DFT results

[r2SCAN meta-GGA] tetragonal BiRhRuO6 (P4_2nm, no. 102): volume of the unit cell (18 atoms) = 212.0 Å³, volume per atom = 11.78 Å³
[r2SCAN meta-GGA] cubic MgHfPtZn (F-43m, no. 216): unit cell volume = 269.9 Å³, number of formula units Z = 4
[r2SCAN+D3(BJ)] tetragonal V3Te2 (I4/mmm, no. 139): cell volume V = 189.2 Å³, number of atoms in the cell = 10
[HSE06 hybrid DFT] monoclinic BaCaSr2Au8 (C2/m, no. 12): volume of the unit cell = 622.4 Å³, number of atoms in the cell = 24
[SevenNet-l3i5 (machine-learned potential)] orthorhombic TlTaO4 (Cmc2_1, no. 36) (remark: doubtful): conventional cell volume (24 atoms) = 345.5 Å³, volume per atom = 14.39 Å³
[DFT (PBEsol)] Cu7Al (Fm-3m): cell volume V (Z = 4) = 373.3 Å³
[r2SCAN meta-GGA] monoclinic Na2Li2HfO4 (C2/m, no. 12): cell volume V = 212.2 Å³, number of atoms in the cell = 18, volume per atom = 11.79 Å³
[PET-OMAD-S (machine-learned potential)] monoclinic YWN3 (P2_1/m, no. 11): cell volume (Z = 2) = 154.5 Å³, volume per atom = 15.45 Å³
[r2SCAN+rVV10] trigonal SrMn2Sb2 (P-3m1, no. 164): cell volume V (Z = 1) = 138.9 Å³, volume per atom = 27.79 Å³
[r2SCAN+rVV10] monoclinic FrK3I4 (P2/c, no. 13): unit cell volume = 757.1 Å³, number of formula units Z = 2, volume per atom = 47.32 Å³
[MACE-MPA-0 (machine-learned potential)] monoclinic Zr2InC (Cm, no. 8): volume of the unit cell (8 atoms) = 146.7 Å³, volume per atom = 18.34 Å³
[r2SCAN meta-GGA] LiAu2ZnAl (P3m1): unit cell volume = 84.56 Å³, number of formula units Z = 1
[r2SCAN meta-GGA] orthorhombic Ag2HfIrO5 (Pmn2_1, no. 31): conventional cell volume = 931.7 Å³, number of atoms in the cell = 72, volume per atom = 12.94 Å³
[r2SCAN+rVV10] triclinic AgCuBr6 (P-1, no. 2): unit-cell volume = 240.6 Å³, number of atoms in the cell = 8
[r2SCAN+rVV10] rhombohedral TlTiS2 (R3m, no. 160): unit-cell volume (hexagonal axes, 12 atoms) = 249.6 Å³
[MACE-MPA-0+D3(BJ) (machine-learned potential)] trigonal sodium cobalt oxide (P-3m1, no. 164): cell volume = 38.53 Å³, number of formula units Z = 1, volume per atom = 9.632 Å³
[r2SCAN meta-GGA] M'-type gadolinium tantalate: cell volume V (12 atoms) = 151.6 Å³
[r2SCAN meta-GGA] Sc3MgGa12 (P4/mmm): volume of the conventional unit cell (Z = 1) = 273.6 Å³
[HSEsol] tetragonal MgPb2ZnSe4 (P-42m, no. 111): cell volume = 244.9 Å³, number of atoms in the cell = 8
[r2SCAN meta-GGA] tetragonal LaPd2BiSb (P4/nmm, no. 129): cell volume V = 239.4 Å³, number of formula units Z = 2
[MACE-MPA-0 (machine-learned potential)] rhombohedral Ca4Ga2Al (R-3m, no. 166): unit cell volume (hexagonal axes) = 588.1 Å³, number of atoms in the cell = 21
[r2SCAN+rVV10] Zn4SbPI2 (R3m): unit cell volume (hexagonal axes) = 629.8 Å³, number of formula units Z = 3
[r2SCAN+D4] NaCdGa2 (Fm-3m): volume of the conventional unit cell (16 atoms) = 317.1 Å³
[HISS] tetragonal Sc2PdCu2 (I4/mmm, no. 139): unit cell volume = 163.6 Å³, number of formula units Z = 2
[r2SCAN+rVV10] tetragonal tantalum dioxide (I4_1/amd, no. 141): volume of the unit cell (12 atoms) = 139.6 Å³
[DFT (PBE)] BaNiF4 (Cmc21): volume of the unit cell (Z = 4) = 364.1 Å³
[r2SCAN meta-GGA] rhombohedral Sr3Nb2O8 (R-3m, no. 166): cell volume V (hexagonal axes) = 613.1 Å³, number of formula units Z = 3, volume per atom = 15.72 Å³
[r2SCAN meta-GGA] tetragonal CaRhGe3 (I4mm, no. 107): conventional cell volume = 193.0 Å³, number of formula units Z = 2
[DFT (PBEsol)] triclinic In2AlGaSe6 (P1, no. 1): unit cell volume = 264.8 Å³, number of formula units Z = 1
[r2SCAN meta-GGA] hexagonal ScZnAl (P-6m2, no. 187): cell volume = 52.98 Å³, number of formula units Z = 1
[PBE+U] Fe7CoCr4O16 (P-4m2): unit-cell volume (Z = 1) = 311.9 Å³
[r2SCAN+rVV10] orthorhombic ScGa2CrSe6 (Pmn2_1, no. 31): volume of the conventional unit cell (20 atoms) = 491.6 Å³, volume per atom = 24.58 Å³